Cr₃Pt₃Au₂ [Cmmm, orthorhombic]
functional: PET-OMat-S (machine-learned potential)
remark: not the ground state; doubtful: the cell and its end members may not have kept one structure
energy relative to the composition-weighted average of Cr₃Pt₅ and Cr₃Au₅ in their Cmmm forms: 50.16 meV atom⁻¹